crystal	space group	case	method	remark	result	lab value
monoclinic Y<sub>2</sub>HgO<sub>4</sub>	C2/m	-	DFT (r2SCAN)	-	energy of formation -2.90 eV per atom	-
monoclinic CoTi<sub>4</sub>Te<sub>8</sub>	C2/m	-	hybrid DFT (HSE06)	-	calculated band gap 0.00 eV	-
AlInAs<sub>2</sub>(100) [zincblende (110)]/LiAlGe(110) interface	-	-	r2SCAN+rVV10 with HSE06 band edges	-	valence offset (film less substrate) -1.08 eV; conduction offset (film less substrate) -0.01 eV	-
orthorhombic SrLaO<sub>2</sub>Br	Cmcm	-	DFT (r2SCAN)	-	electron density of states mass 0.61 m_e; effective density of conduction states at 300 K 1.2e+19 per cm³; distance to the next conduction band 0.68 eV; hole mass 2.1 m_e; hole density of states mass 8.5 m_e; effective density of valence states at 300 K 6.2e+20 per cm³	-
orthorhombic LiBa<sub>2</sub>Si<sub>3</sub>	Fddd	valence-band holes	HSE06+SOC	-	Seebeck coefficient at 300 K (doping 1e+18 per cm³) 575 μV/K; Seebeck coefficient at 300 K (doping 1e+19 per cm³) 416 μV/K; Seebeck coefficient at 300 K (doping 1e+20 per cm³) 221 μV/K; Seebeck coefficient at 300 K (doping 1e+21 per cm³) 48 μV/K	-
tetragonal indium(III) nitride	P4<sub>2</sub>/mnm	-	hybrid DFT (HSE06)	-	calculated band gap 0.85 eV	InN (P63mc): band gap = 0.7 eV (300 K, direct)
Ba3AsN	Pnma	-	r2SCAN+rVV10	-	energy above hull 26 meV/atom; cohesive energy 3.95 eV/atom; density 5.38 g/cm³	-
Ag2HgGeTe4	I-4	-0.75% biaxial strain in the (001) plane	MACE-MPA-0 (machine-learned potential)	-	volume 33.6 Å³ per atom	-
rhombohedral Sr<sub>7</sub>Sn(BO<sub>3</sub>)<sub>6</sub>	R-3	conduction-band electrons	r2SCAN+SOC	-	Seebeck coefficient at 600 K (doping 1e+18 per cm³) -528 μV/K; Seebeck coefficient at 600 K (doping 1e+19 per cm³) -331 μV/K; Seebeck coefficient at 600 K (doping 1e+20 per cm³) -150 μV/K; Seebeck coefficient at 600 K (doping 1e+21 per cm³) -29 μV/K	-
monoclinic Ti<sub>3</sub>Fe<sub>4</sub>As<sub>4</sub>	Pm	-	DFT (r2SCAN)	-	plasma frequency 1.08 eV; rms Fermi velocity 1.29 ×10⁵ m/s; resistivity times mean free path 59.5 ×10⁻¹⁶ Ω m²; lowest plasma frequency 0.92 eV; highest plasma frequency 1.15 eV; resistivity times mean free path along best axis 51.9 ×10⁻¹⁶ Ω m²	-
cubic ordered Hg<sub>0.25</sub>Cd<sub>0.75</sub>S	P-43m	Cr<sub>Cd</sub>	r2SCAN+rVV10 with HSE06 band edges	-	emission width at 300 K (hole capture at charge 0) 0.31 eV	-
hexagonal Ca<sub>5</sub>In<sub>3</sub>	P-62m	-	DFT (r2SCAN)	-	plasma frequency 2.91 eV; rms Fermi velocity 6.25 ×10⁵ m/s; resistivity times mean free path 40.6 ×10⁻¹⁶ Ω m²; lowest plasma frequency 1.64 eV; highest plasma frequency 4.47 eV; resistivity times mean free path along best axis 18.6 ×10⁻¹⁶ Ω m²	-
orthorhombic CsGdCdTe<sub>3</sub>	Cmcm	temperature: 300 K	r2SCAN+rVV10	-	cubic forces at classical thermal displacements percent of harmonic 23; four phonon percent of heat carrying phonons scattering 12; tunnelling percent of conductivity 7	-
triclinic Ti<sub>3</sub>TaO<sub>8</sub>	P1	-	r2SCAN+U	-	energy above hull 11 meV/atom; density 5.82 g/cm³; formation energy with spin-orbit coupling -3.258 eV/atom	-
hexagonal CrW<sub>3</sub>S<sub>8</sub>	P-6m2	temperature: 300 K	r2SCAN+rVV10	-	median speed (heat carriers along the best direction) 2.7 km/s; median lifetime (heat carriers along the best direction) 61 ps	-
monoclinic Mg<sub>2</sub>Cd<sub>2</sub>Te<sub>3</sub>Se	C2	-	r2SCAN and r2SCAN+rVV10	signs depend on the cell's orientation	electrons' part of the Pockels coefficient (r61) 2.29 pm/V; electrons' part of the Pockels coefficient (r32) -2.35 pm/V; electrons' part of the Pockels coefficient (r43) -2.35 pm/V; electrons' part of the Pockels coefficient (r12) 2.29 pm/V; electrons' part of the Pockels coefficient (r41) -1.56 pm/V; electrons' part of the Pockels coefficient (r52) -1.56 pm/V	-